Calculated properties

According to DFT-PBEsol, Ga2 Se3 (P6122) has a unit-cell volume (30 atoms) of 738.1 Å³ and a volume per atom of 24.60 Å³. At the r2SCAN+rVV10 level, (H3O)MgAlF6 (Ima2) shows a unit cell volume of 491.0 Å³ and a number of formula units Z of 4. At the r2SCAN+rVV10 level, RbScO2 (P63/mmc) shows a unit cell volume of 115.6 Å³ and a number of formula units Z of 2. According to DFT-PBEsol, Ca2 Cd1 I2 O2 (C2/m) has a unit cell volume of 323.2 Å³ and a number of formula units Z of 2. According to DFT (LDA), Si1 Ta1 V1 (P3m1) has a cell volume (3 atoms) of 45.46 Å³. According to DFT (r2SCAN), Br4 H2 K1 Tl1 (I422) has a cell volume V (Z = 2) of 446.9 Å³. At the DFT-PBE level, As2 Ba1 Pd1 Zn1 (I4/mmm) shows a unit cell volume of 464.6 Å³ and a number of atoms in the cell of 20. At the DFT (r2SCAN) level, ordered Ba0.75Sr0.25Po (Pm-3m) shows a conventional cell volume of 361.2 Å³, a number of atoms in the cell of 8 and a volume per atom of 45.15 Å³. At the DFT (LDA) level, F6 Ir1 Na1 Rb2 (Fm-3m) shows a unit cell volume of 572.1 Å³ and a number of atoms in the cell of 40. According to DFT-PBEsol, Ba1 Sb2 Th1 (R-3m) has a unit cell volume (hexagonal axes) of 435.3 Å³, a number of atoms in the cell of 12 and a volume per atom of 36.27 Å³. According to DFT (r2SCAN), Ag3 Al8 Y3 (Immm) has a unit cell volume (28 atoms) of 541.0 Å³. At the MEAM (force field) level, Al1 N1 (P63/mmc) shows a cell volume of 35.83 Å³ and a number of formula units Z of 2. According to PET-OMAD-S (machine-learned potential), K1 P3 Si3 (Pnma) has a unit cell volume of 629.0 Å³, a number of atoms in the cell of 28 and a volume per atom of 22.47 Å³. At the DFT-PBEsol level, Li1 Sc2 Tc1 (P4/mmm) shows a unit cell volume (Z = 1) of 78.20 Å³. According to AM05, Al3 Cu1 Ge2 Y3 (P-62m) has a unit cell volume of 172.2 Å³, a number of atoms in the cell of 9 and a volume per atom of 19.13 Å³. At the PET-OMAD-S (machine-learned potential) level, Cd2 Mg1 Te4 Zn1 (R3m) shows a cell volume V (hexagonal axes) of 1557 Å³ and a number of formula units Z of 6.